K$_{2}$GeTe$_{4}$ (P2$_{1}$/c, #14) by r²SCAN+rVV10 -> formation energy -0.7 eV per atom
AuHf (P4/nmm) by PET-MAD-S 1.6 (machine-learned potential) -> formation energy -0.6 eV per atom